Simulation summary

1. Hg2CdO2(SeO4) (P-1): r2SCAN+rVV10 magnetic moment 0.00 μB per formula unit